We ran r²SCAN on Rb2LiCuCl6 in Fm-3m and found that its valence-band separation Ev1 − Ev2 within the VBM spin channel is 0.00 eV.
When KCuGaF6 in P21/c (at 300 K) is calculated with r²SCAN, the frequency at which the normalised accumulated lattice thermal conductivity for 100 nm crystallites reaches 50% is 56 cm-1 and the frequency at which the normalised accumulated lattice thermal conductivity for 100 nm crystallites reaches 90% is 440 cm-1.
We ran r²SCAN on tetragonal Sr2Ag4Sn3Bi in P-4m2 and found that its bare conduction-electron plasma energy Ep is 4.17 eV, its minimum unscreened plasma energy over polarizations is 3.72 eV, its lowest plasmon energy is 11.28 eV, its plasmonic FOM (−Re ε/Im ε) at 633 nm is 0.56, its solar absorptance of an opaque sample is 37 % and its visible transmittance T_vis at a film thickness of 10 nm is 49 %.
When LaAuAl4Ge2 in R-3m is calculated with r²SCAN, the ωp is 3.53 eV, the vF,rms is 6.97 ×10⁵ m/s, the electrical resistivity times electron MFP is 28.3 ×10⁻¹⁶ Ω m², the minimum unscreened plasma frequency is 1.91 eV, the largest principal plasma frequency is 4.10 eV and the product of resistivity and electron mean free path along the most favourable axis is 21.1 ×10⁻¹⁶ Ω m².
We ran r2SCAN+rVV10 on TiO2-terminated BaTiO3 (001) covered by Cd (0001) (remark: this method failed a lab check: a work of adhesion's change between two substrates) and found that its work of separation is 0.72 J/m^2, its min(W_sep, 2γ_metal) is 0.72 J/m^2 and its wetting angle is 55 °.
When LaHfSbO6 in P312 is calculated with r²SCAN, the √⟨u²⟩ per Cartesian component for La at 298 K is 0.081 angstrom, the √⟨u²⟩ per Cartesian component for Hf at 298 K is 0.070 angstrom, the √⟨u²⟩ per Cartesian component for Sb at 298 K is 0.064 angstrom and the √⟨u²⟩ per Cartesian component for O at 298 K is 0.087 angstrom.
We ran r2SCAN+rVV10 on tetragonal Ca2Sc2Bi2S in I4/mmm and found that its computed bandgap is 0.00 eV.
We ran r2SCAN+D3 on orthorhombic nickel sulfate in Cmcm (remark: in its own antiferromagnetic order) and found that its magnetization M is 0.00 μ_B/atom.
We ran r²SCAN on orthorhombic lithium tantalate in Pnma and found that its shear modulus of elasticity is 77.1 GPa, its tensile modulus is 179 GPa, its Poisson's ratio is 0.16, its calculated density is 7.73 g/cm³, its bulk modulus −V(∂P/∂V) is 54.3 GPa and its universal anisotropy index A^U is 4.2. In experiments on LiTaO3 (R3c), the Young's modulus is 200 GPa (approximate value) and the density is 7.454 g/cm³. In experiments on LiTaO3 (trigonal, R3c), the shear modulus is 92.02 GPa (298 K, Hill average of single-crystal elastic constants), the Poisson's ratio is 0.207 (298 K, Hill average of measured adiabatic single-crystal elastic constants) and the bulk modulus is 126.36 GPa (298 K, adiabatic, Hill average of single-crystal elastic constants).
We ran M11-L on tetragonal niobium monosulfide in I41md and found that its density of states N(E) averaged over approximately EF ± 0.2 eV is 0.608 states/eV per atom and its mean Fermi speed is 4.132 10⁵ m/s.
When Y2Mg2Pd3 in C2/m is calculated with r²SCAN, the minimum magnesium–palladium bond distance d_min is 2.69 angstrom, the minimum yttrium–palladium bond distance d_min is 2.84 angstrom and the dNN(Pd–Pd) is 2.95 angstrom.
When trigonal V2W in P-3m1 is calculated with r²SCAN, the ΔEf is -0.06 eV per atom.
When tetragonal Ba2CaIn2O6 in I4/mmm is calculated with r²SCAN, the electronic contribution to the dielectric constant is 4.13, the lattice contribution to the permittivity ε_latt is 18.1, the index of refraction (n) is 2.03, the birefringence magnitude is 0.061, the reflectance in the transparent region below the gap is 0.116 and the electronic polarizability volume is 21.4 Å³ per formula unit.
When Sc2Ni3Cu in P63/mmc is calculated with r²SCAN, the ⟨q_Bader⟩(Sc) is 1.50 e, the ⟨q_Bader⟩(Ni) is -0.80 e and the ⟨q_Bader⟩(Cu) is -0.60 e.
When Fr4ZnP2 in R-3m is calculated with PBEsol, the electron effective mass m* is 0.21 m_0.
We ran r²SCAN on tetragonal TlNdMo2O8 in P4/nnc and found that its ΔEf is -2.43 eV per atom.